Simulation summary

Formula & Symmetry & Case & Theory & Remark & net spin moment [Bohr magnetons per atom] \\
\hline
NiRh2 & Immm & - & DFT (r2SCAN) & - & 0.56 \\
Te2O5 & P21 & - & r²SCAN0 & - & 0.00 \\
Li2MnF3 & P4/mmm & - & hybrid DFT (HSE06) & - & 0.00 \\
Mn3Se4 & P63/m & - & DFT (LDA) & - & 1.16 \\
As4O6 & Fd-3m & - & hybrid DFT (HSE06) & - & 0.00 \\
Ti2NiAg & P4/mmm & cell parameters taken from Sc2NiAg & rSCAN & - & 0.71 \\
CuBC4N4 & P-43m & - & rev-vdW-DF2 & - & 0.00 \\
Rh2VSi & Cmcm & - & DFT (r2SCAN) & - & 0.00 \\
Ba3Sr2Ca2 & C2/m & - & DFT (r2SCAN) & - & 0.00 \\
CrSnSbO6 & P-31c & - & r²SCAN+U & - & 0.00 \\
RbSr2US5 & Immm & - & r²SCAN+rVV10 & - & 0.00 \\
KCd2AlO4 & I-42m & - & DFT (r2SCAN) & - & 0.00 \\
Ir2Co & C2/m & - & r²SCAN+rVV10 & - & 0.82 \\
CaFe4(PO4)4 & P1 & - & r²SCAN+U & - & 0.00 \\
Ru3Se5F2 & Pca21 & - & r²SCAN+rVV10 & - & 0.02 \\
HfWSe4Cl2 & C2 & - & r²SCAN+rVV10 & - & 0.00 \\
WRh3As5 & P21 & - & r²SCAN+rVV10 & - & 0.00 \\
Mn2AlSi & Immm & - & hybrid DFT (HSE06) & doubtful: it relaxed to a cell whose proportions differ from the given one's by over 8% & 1.87 \\
Lu3Fe2AlSi2 & Cmcm & - & DFT (r2SCAN) & the magnetic order is undecided & 0.00 \\
CsMnInCl6 & P312 & (11-20) slab, slab thickness = 9.8 Å & r²SCAN+rVV10 & - & 0.56 \\
Tb2O2S & I4/mmm & - & DFT (LDA) & - & 2.40 \\
VCu3 & Pm-3m & - & optB88-vdW & - & 0.77 \\
Sm10Te19 & P42/n & - & r²SCAN+rVV10 & 4f moments left out & 0.00 \\
Ti6IrGa & Pm-3 & - & DFT (r2SCAN) & - & 0.46 \\
SrCa2LaRu & P4/mmm & - & DFT (r2SCAN) & - & 0.14 \\
ZrScTi2V2Ru2 & P-4m2 & - & HSEsol & - & 0.00 \\
Sc3Si4Bi3 & P21/m & - & r²SCAN+rVV10 & - & 0.00 \\
Ti4CrN4 & I4/m & +3.6% isotropic strain within the (001) plane & mBEEF & - & 0.28 \\
CaLa3Bi2 & P-4m2 & - & r²SCAN+rVV10 & - & 0.00 \\
Ag2ZnIn & P4/mmm & - & r²SCAN+rVV10 & - & 0.00 \\
La2ScIn2 & Immm & - & DFT (r2SCAN) & - & 0.30 \\
K2YUS4 & P2/m & - & r²SCAN+rVV10 & - & 0.38 \\